DFT results

* LiNi2P2 (I4/mmm): r2SCAN unit-cell volume (10 atoms) 127.4 Å³, volume per atom 12.74 Å³
* rock-salt YbS (Fm-3m): r2SCAN0 unit-cell volume 184.4 Å³, number of formula units Z 4
* rocksalt YSb: PBEsol unit-cell volume (Z = 4) 228.2 Å³
* Zr4Ag3Pt5Sn4 (P-43m): r2SCAN unit-cell volume 299.2 Å³, number of atoms in the cell 16
* AgPt2Se3 (P-3m1): r2SCAN unit-cell volume 250.3 Å³, number of atoms in the cell 12
* Ga4PAs3 (P-4m2): AM05 unit-cell volume (8 atoms) 176.6 Å³
* AlBP2 (R3m): PBE unit-cell volume (hexagonal axes) 197.2 Å³, number of formula units Z 3, volume per atom 16.43 Å³
* Sr3Ti2SnO9 (P4/mmm): rigid-ion Morse (force field) unit-cell volume 188.2 Å³, number of formula units Z 1
* WMoSe3Te (P3m1): rev-vdW-DF2 unit-cell volume 130.0 Å³, number of formula units Z 1
* BaPdPt2 (Cm): r2SCAN unit-cell volume 486.0 Å³, number of formula units Z 6
* CeSmN2 (I41/amd): r2SCAN unit-cell volume 259.0 Å³, number of atoms in the cell 16
* TlCuIn2Se4 (R3m): r2SCAN unit-cell volume (hexagonal axes, 24 atoms) 595.7 Å³
* SnS (Pmn21): r2SCAN+rVV10 unit-cell volume 106.4 Å³, number of formula units Z 2
* ZrTaC2 (P4/mmm): PBEsol unit-cell volume 46.87 Å³, number of atoms in the cell 4, volume per atom 11.72 Å³
* IrSbTe (Pca21): PET-OMat-S (machine-learned potential) unit-cell volume (12 atoms) 271.7 Å³, volume per atom 22.64 Å³
* ZnSiN2 (R3m): MS2 unit-cell volume (hexagonal axes) 124.8 Å³, number of formula units Z 3
* Mg2TiGeO6 (R3): MACE-MPA-0 (machine-learned potential) unit-cell volume (hexagonal axes, Z = 3) 310.7 Å³, volume per atom 10.36 Å³
* Ti4BCl6 (P-421m): r2SCAN+U unit-cell volume 467.7 Å³, number of atoms in the cell 22
* Pb4SnTe5 (Immm): HSE06 unit-cell volume 682.2 Å³, number of atoms in the cell 20, volume per atom 34.11 Å³
* SiAsSe (Pnna): HSE06+D3 unit-cell volume 551.0 Å³, number of formula units Z 8
* BaMg2RhIn (P4/mmm): r2SCAN unit-cell volume 134.9 Å³, number of formula units Z 1
* ScCrN2 (R-3m): PBE unit-cell volume (hexagonal axes, 12 atoms) 119.4 Å³
* Ti4GaAl3 (Pmmm): MACE-MPA-0 (machine-learned potential) unit-cell volume (8 atoms) 128.0 Å³
* HgAu2SiTeSe3 (Cm): r2SCAN+rVV10 unit-cell volume 411.5 Å³, number of atoms in the cell 16, volume per atom 25.72 Å³
* ZrPt2S3Se3 (P3m1): vdW-DF unit-cell volume 210.9 Å³, number of formula units Z 1, volume per atom 23.44 Å³
* Ca2Pd2InSn3 (Cm): PBEsol unit-cell volume (Z = 2) 358.6 Å³
* InGa2Al2 (C2/m): r2SCAN unit-cell volume 199.9 Å³, number of formula units Z 2
* D022 VNi3 (I4/mmm): CHGNet 0.3.0 (machine-learned potential) unit-cell volume (Z = 2) 89.18 Å³
* α-SnO (P4/nmm): r2SCAN+D3(BJ) unit-cell volume 68.87 Å³, number of atoms in the cell 4
* cubic NbN: PBEsol unit-cell volume (Z = 4) 84.16 Å³
* C7H6N2 (P21): PET-OMAD-S+D3(BJ) (machine-learned potential) unit-cell volume 268.4 Å³, number of formula units Z 2
* WN2 (P6422): MACE-MPA-0 (machine-learned potential) unit-cell volume (Z = 3) 192.1 Å³, volume per atom 21.34 Å³